With GGA-PBE, we obtain for TiNbCl6 [Fdd2] a calculated density of 2.98 g cm⁻³, an E_hull (compound itself excluded from the hull) of 98 meV/atom and a cohesive energy of 4.03 eV per atom. With r2SCAN+rVV10, we obtain for PdFeAs4 [Fdd2] a calculated density of 7.69 g cm⁻³ and a cohesive energy of 3.85 eV per atom. Measurements on CoTe (P63/mmc) find a density of 8.77 g/cm³ (B8) and a = 3.88, c = 5.37 Å (B8). Calculations on CoTe [P63/mmc] with GGA-PBEsol yield a calculated density of 9.265 g cm⁻³, an average nearest-neighbor distance ⟨d_NN⟩ of 2.577 Å, a lattice constant a of 3.853 Å, a c-axis lattice parameter of 5.201 Å and a ⟨d_NN⟩ (Co site, 6-fold coordination) of 2.577 Å. With r2SCAN+rVV10, we obtain for OsOCl3 [P4_2/mnm] a calculated density of 5.03 g cm⁻³, an E_hull (compound itself excluded from the hull) of -17 meV/atom and a cohesive energy of 3.89 eV per atom. Calculations on Mn2CaF10 [C2] with r2SCAN+U yield a calculated density of 3.01 g cm⁻³. Calculations on RhPtZn2 [Fm-3m] with r²SCAN yield a calculated density of 13.06 g cm⁻³, an E_hull (compound itself excluded from the hull) of -20 meV/atom, a cohesive energy of 4.10 eV per atom and a N(E_F) of 0.30 per eV per atom. As measured, FeMoO4 (β (MnMoO4 type, monoclinic), C2/m) has a density of 4.368 g/cm³ (X-ray density). With r²SCAN, we obtain for wolframite-type iron(II) molybdate a calculated density of 5.58 g cm⁻³, an E_hull (compound itself excluded from the hull) of 19 meV/atom, a cohesive energy of 5.52 eV per atom and a N(E_F) of 0.40 per eV per atom. Measurements on AgCl (Fm-3m) find a density of 5.56 g/cm³ (single crystal, 293 K). Calculations on silver chloride [P6_3mc] with GGA-PBEsol yield a calculated density of 4.678 g cm⁻³, an average nearest-neighbor distance ⟨d_NN⟩ of 2.542 Å, a lattice constant a of 4.196 Å, a c-axis lattice parameter of 6.672 Å and a ⟨d_NN⟩ (Cl site, 4-fold coordination) of 2.548 Å. Calculations on SrRhSn2 [Cmcm] with r²SCAN yield a calculated density of 7.26 g cm⁻³, a cohesive energy of 4.12 eV per atom and a N(E_F) of 0.43 per eV per atom. Calculations on HfFeF6 [P-1] with r2SCAN+U yield a calculated density of 4.75 g cm⁻³ and an E_hull (compound itself excluded from the hull) of 15 meV/atom. In experiments on NaMnO2 (Pmmn), the density is 4.2 g/cm³ (β). With r2SCAN+U, we obtain for beta-sodium manganese dioxide a calculated density of 4.23 g cm⁻³ and an E_hull (compound itself excluded from the hull) of -73 meV/atom. Calculations on Be3ZrN3 [P-6m2] with r²SCAN yield a calculated density of 4.52 g cm⁻³, an E_hull (compound itself excluded from the hull) of 156 meV/atom and a cohesive energy of 5.76 eV per atom. With r2SCAN+rVV10, we obtain for SrCs2I2Cl2 [I4/mmm] a calculated density of 3.73 g cm⁻³, an E_hull (compound itself excluded from the hull) of 22 meV/atom and a cohesive energy of 3.55 eV per atom. Calculations on MoOF4 [P21] with r2SCAN+D4 yield a calculated density of 3.73 g cm⁻³ and an E_hull (compound itself excluded from the hull) of -39 meV/atom. Calculations on TaReS2I2 [Imm2] with r2SCAN+rVV10 yield a calculated density of 8.07 g cm⁻³ and a cohesive energy of 4.87 eV per atom. With r²SCAN, we obtain for ZrSrN2 [I-42d] a calculated density of 4.82 g cm⁻³, an E_hull (compound itself excluded from the hull) of 79 meV/atom and a cohesive energy of 5.75 eV per atom. With r²SCAN, we obtain for BeLu2SrO5 [I4/mcm] a calculated density of 8.64 g cm⁻³, an E_hull (compound itself excluded from the hull) of 26 meV/atom and a cohesive energy of 6.62 eV per atom. Measurements on LiMnO2 (Pmmn) find a density of 4.2 g/cm³ (orthorhombic). Calculations on LiMnO2 [Pmmn] with r2SCAN+U yield a calculated density of 4.23 g cm⁻³. With r2SCAN+U+rVV10, we obtain for CrMnSi2O6 [C2/c] a calculated density of 3.78 g cm⁻³. Calculations on ordered Ta0.5Nb0.5Si [Fm-3m] with GGA-PBEsol yield a calculated density of 8.974 g cm⁻³, an average nearest-neighbor distance ⟨d_NN⟩ of 2.707 Å, a lattice constant a of 6.251 Å and a ⟨d_NN⟩ (Si site, 8-fold coordination) of 2.707 Å. Calculations on Ni3Na4F12 [R-3] with r2SCAN+U yield a calculated density of 3.65 g cm⁻³. Measurements on SnS (Pnma) find a density of 5.08 g/cm³ (288 to 298 K). Calculations on tin monosulfide [P2_1/m] with vdW-DF-cx yield a calculated density of 5.32 g cm⁻³ and an E_hull (compound itself excluded from the hull) of 7 meV/atom. Calculations on GaTlO2 [P4_12_12] with r²SCAN yield a calculated density of 7.74 g cm⁻³, an E_hull (compound itself excluded from the hull) of 27 meV/atom and a cohesive energy of 4.19 eV per atom. Calculations on Ce3LaO4Cl4 [P4mm] with r2SCAN+D3 yield a calculated density of 5.58 g cm⁻³ and an E_hull (compound itself excluded from the hull) of 15 meV/atom. Calculations on Pb6O10B3F [Pbcm] with r²SCAN yield a calculated density of 7.32 g cm⁻³, an E_hull (compound itself excluded from the hull) of 2 meV/atom and a cohesive energy of 5.13 eV per atom. Experiment gives Li2Te (Fm-3m) a cohesive energy of 2.97 eV per atom (heats of formation). Experiment gives Li2Te (fluorite, Fm-3m) a density of 3.39 g/cm³ (X-ray). With r²SCAN, we obtain for lithium telluride [Pn-3m] a calculated density of 2.16 g cm⁻³, an E_hull (compound itself excluded from the hull) of 337 meV/atom and a cohesive energy of 2.67 eV per atom. With r²SCAN, we obtain for Li2ZrF6 [P-31m] a calculated density of 3.69 g cm⁻³, an E_hull (compound itself excluded from the hull) of -10 meV/atom and a cohesive energy of 5.26 eV per atom. Calculations on Ta2TiO7 [C2/c] with GGA-PBE yield a calculated density of 7.35 g cm⁻³, an E_hull (compound itself excluded from the hull) of 33 meV/atom and a cohesive energy of 7.21 eV per atom. With r²SCAN, we obtain for Na2TlTaSe4 [Fmm2] a calculated density of 5.53 g cm⁻³ and a cohesive energy of 3.80 eV per atom. With r²SCAN, we obtain for WTi6B2 [Cmmm] a calculated density of 6.43 g cm⁻³, an E_hull (compound itself excluded from the hull) of 85 meV/atom, a cohesive energy of 5.70 eV per atom and a N(E_F) of 1.06 per eV per atom. With GGA-PBE, we obtain for CaLu3O2N2 [R-3m] a calculated density of 9.62 g cm⁻³, an E_hull (compound itself excluded from the hull) of -5 meV/atom, a cohesive energy of 6.26 eV per atom and a N(E_F) of 0.13 per eV per atom. With r²SCAN, we obtain for BiLa2 [I4/mmm] a calculated density of 7.845 g cm⁻³, an average nearest-neighbor distance ⟨d_NN⟩ of 3.372 Å, a lattice constant a of 4.706 Å, a c-axis lattice parameter of 18.61 Å and a mean nearest-neighbour (NN) distance of lanthanum for a coordination number of 5 of 3.384 Å.